Calculated properties

Within r2SCAN + SOC, n-type carriers in Ba3SiS5 (I4/mcm, #140) is found to have a maximum PF/τ at 300 K with a Seebeck coefficient of at least 100 μV/K in magnitude of 5.7 ×10¹⁰ W/(m K² s). CdAlBiTe (R3m, #160) was studied in mBJ, where its directional harmonic mean hole mass ⟨1/m_h*⟩⁻¹ equals 0.112 m0. Within r2SCAN, Cu3WO6 (Pa-3, #205) (at a temperature of 300 K) is found to have a lattice contribution to the thermal conductivity of 1.4 W/m-K, a lattice contribution to thermal conductivity in the isotopically pure limit of 1.4 W/m-K, a lattice thermal conductivity at a grain size of 100 nm of 1.0 W/m-K, a thermal diffusivity due to phonons of 0.51 mm²/s, a constant-volume heat capacity of 2.74 MJ/(m³ K) and a mode-heat-capacity-weighted average anharmonic linewidth as a percentage of frequency of 7.2. ScCoCuSi2 (I-4m2, #119) was studied in r2SCAN, where its V_zz at the Sc nucleus equals 0.41 ×10²¹ V/m², its EFG asymmetry parameter η at the Sc site equals 0.00, its Sc quadrupolar coupling constant C_Q (absolute value) equals 2.20 MHz, its frequency of the uppermost Sc NQR line equals 0.472 MHz, its V_zz at the Co nucleus equals -2.49 ×10²¹ V/m² and its EFG asymmetry parameter η at the Co site equals 0.00. Within r2SCAN shifted to the HSE06 gap, Ba2Pt3O8 (R-3m) is found to have an index of refraction at 589 nm for light polarized perpendicular to the c-axis of 2.45 and a refractive index for 589 nm light polarised parallel to the c-axis of 2.12. Li4CrOsO6 (C2) was studied in r2SCAN+U, where its 3d orbital population per Cr atom (occupied states) equals 4.1, its band center ε_3d − E_VBM of occupied Cr states equals -2.48 eV, its 5d orbital population per Os atom (occupied states) equals 5.3, its band center ε_5d − E_VBM of occupied Os states equals -4.36 eV, its 2p orbital population per O atom (occupied states) equals 5.1 and its band center ε_2p − E_VBM of occupied O states equals -3.70 eV. RbBa2OsO5 (Immm, #71) was studied in r2SCAN, where its n-type DOS effective mass equals 9.8 m0, its N_C (300 K) equals 7.6e+20 cm⁻³, its energy separation to the next conduction band of the same spin equals 0.07 eV, its hole effective mass equals 11 m0, its density-of-states mass m_d* for holes equals 15 m0 and its N_V (300 K) equals 1.4e+21 cm⁻³. Within r2SCAN+rVV10, yttrium thiophosphate (I4_1/acd, #142) is found to have a B_0 of 48 GPa. FrTlNiF6 (Imma, #74) was studied in r2SCAN+U, where its antiferromagnetic ordering temperature equals 29 K, its mean-field estimate of the ordering temperature equals 83 K, its Weiss constant θ equals -83 K, its magnon bandwidth equals 22 meV, its largest spin-wave velocity equals 12 km/s and its minimum spin-wave velocity equals 3.6 km/s. ordered Sr0.5Ca0.5Al2O4 (Imm2, #44) was studied in r2SCAN, where its n-type DOS effective mass equals 0.42 m0, its N_C (300 K) equals 6.9e+18 cm⁻³, its E_CB2 − E_CB1 equals 2.37 eV, its hole effective mass equals 4.6 m0, its density-of-states mass m_d* for holes equals 8.1 m0 and its N_V (300 K) equals 5.8e+20 cm⁻³. Mg3MoO6 (R3, #146) was studied in HSE06 (remark: without LO-TO splitting), where its top zone-centre optical mode equals 820 cm^-1. Within HSE06, K3Ce2NpSe6 (C2/m) is found to have a calculated smallest direct gap of 2.29 eV. Within r2SCAN+rVV10, Ca3LaAs3 (P213) is found to have a V_zz at the La nucleus of -4.95 ×10²¹ V/m², an EFG asymmetry parameter η at the La site of 0.00, a La quadrupolar coupling constant C_Q (absolute value) of 24.7 MHz, a frequency of the uppermost La NQR line of 5.29 MHz, a V_zz at the As nucleus of 5.96 ×10²¹ V/m² and an EFG asymmetry parameter η at the As site of 0.80. Within r2SCAN + SOC, electrons in KCuO (I4/mmm) is found to have a maximum PF/τ at 300 K of 10 ×10¹⁰ W/(m K² s), a maximum PF/τ at 600 K of 23 ×10¹⁰ W/(m K² s) and a maximum PF/τ at 900 K of 33 ×10¹⁰ W/(m K² s). Within r2SCAN, SrWN3 (C2/m) is found to have an average phonon frequency of the Sr atoms of 134 cm^-1, an average phonon frequency of the W atoms of 183 cm^-1 and an average phonon frequency of the N atoms of 523 cm^-1. Within r2SCAN, Hg3Zn3SeTe5 (P3m1, #156) is found to have a ΔH_f of -0.36 eV/atom. Within G₀W₀@PBE, FeSi-type osmium monosilicide (P2_13, #198) (r2SCAN-optimized structure) is found to have a calculated smallest direct gap of 0.74 eV. As measured, it has a band gap of 0.34 eV (direct). Within HSE06, Pd2Au2Ag3 (001) (C2/m, #12) (12.5 Å thick layer) is found to have a DOS near E_F (about ±0.2 eV) of 0.212 states/eV per atom. NiPt(BO3)2 (R-3, #148) (at a temperature of 300 K) was studied in r2SCAN+U, where its 50% thermal conductivity accumulation frequency equals 94 cm^-1 and its 90% thermal conductivity accumulation frequency equals 171 cm^-1. Zr2CO (R-3m, #166) (+1% uniaxial deformation along [0001], cell otherwise fixed) was studied in PBEsol, where its (ρλ)_ab equals 9.223 10⁻¹⁶ Ω m², its product of resistivity and electron mean free path along the c direction equals 24.66 10⁻¹⁶ Ω m², its energy relative to the unstrained structure equals 1.189 meV per atom and its uniaxial normal stress (compression negative) equals 3.171 GPa. Within r2SCAN + SOC, holes in MgSiAsP (Cc, #9) is found to have a 600 K Seebeck coefficient when doped to 1e+18 carriers per cubic centimeter of 629 μV/K, a 600 K Seebeck coefficient when doped to 1e+19 carriers per cubic centimeter of 436 μV/K, a 600 K Seebeck coefficient when doped to 1e+20 carriers per cubic centimeter of 272 μV/K and a 600 K Seebeck coefficient when doped to 1e+21 carriers per cubic centimeter of 139 μV/K. Within r2SCAN, antiperovskite Er3InN is found to have an imaginary part of the interband dielectric function at 0.5 eV of 0.00, an imaginary part of the interband dielectric function at 0.75 eV of 0.00, an imaginary part of the interband dielectric function at 1 eV of 0.00, an imaginary part of the interband dielectric function at 1.25 eV of 4.1, an imaginary part of the interband dielectric function at 1.5 eV of 14 and an imaginary part of the interband dielectric function at 2 eV of 26. Within r2SCAN+rVV10, the body-centered cubic W(110)/OsAl2(001) interface, coincidence cell 2 (remark: this method failed a lab check: work of separation) is found to have an ideal work of separation of 4.02 J/m². La4N2Te3 (C2/m, #12) (at a temperature of 600 K) was studied in r2SCAN+rVV10, where its median mean free path of heat-carrying phonons equals 5.1 nm, its median heat-carrier speed equals 1.7 km/s and its median lifetime of heat-carrying phonons equals 3.8 ps. Within PET-OMat-S (machine-learned potential), Sr3Ag2Sn2P4 (P-3m1, #164) is found to have a minimum optical phonon frequency ω_min at the Γ point (imaginary modes negative) of 45.73 cm^-1. Within r2SCAN with HSE06 band edges, substitutional vanadium on the In site in ordered In0.5Al0.5P (I-42d, #122) (under the most favorable growth conditions for the defect) is found to have a formation energy E_f of the defect with charge +2 for a Fermi level at the top of the valence band of 1.34 eV, a formation energy E_f of the defect with charge +1 for a Fermi level at the top of the valence band of 1.20 eV, a formation energy E_f of the defect with charge 0 for a Fermi level at the top of the valence band of 1.48 eV, a formation energy E_f of the defect with charge -1 for a Fermi level at the top of the valence band of 3.38 eV and a formation energy E_f of the defect with charge -2 for a Fermi level at the top of the valence band of 6.23 eV. Within MACE-MPA-0 (machine-learned potential), Mn4Co2SnSi (P-4m2) (1 + 1 superlattice) is found to have a Voigt–Reuss–Hill shear modulus of 69.23 GPa, an isotropic Young's modulus in the Voigt–Reuss–Hill (VRH) scheme of 175.9 GPa, a Poisson's ratio ν_H in the Hill approximation of 0.270, a polycrystalline longitudinal sound velocity of 5.185 km/s, a S-wave velocity of the polycrystalline material of 2.909 km/s and an elastic Debye temperature θ_D of 417.6 K. HfTiVS6 (P312) was studied in PBEsol+DMFT, where its largest long-lived d-shell local moment in the paramagnetic state equals 0.996 μ_B, its max. instantaneous d moment equals 1.907 μ_B and its quasiparticle mass enhancement equals 1.810. Within r2SCAN, ScGeNbO6 (P4_2nm, #102) (at a temperature of 600 K) is found to have a median mean free path of heat-carrying phonons of 9.4 nm, a median heat-carrier speed of 4.0 km/s and a median lifetime of heat-carrying phonons of 1.8 ps. Within r2SCAN, Mg3Rh2Al7 (C2/c, #15) is found to have a NN Rh–Al separation of 2.44 Å and a NN Mg–Rh separation of 2.64 Å. Ti5Mo (P6/mmm) was studied in MS0, where its calculated VBM–CBM gap equals 0.00 eV. Within r2SCAN, ordered Ga1.5Al0.5AsBi (Cmm2, #35) is found to have a ΔH_f of -0.19 eV/atom.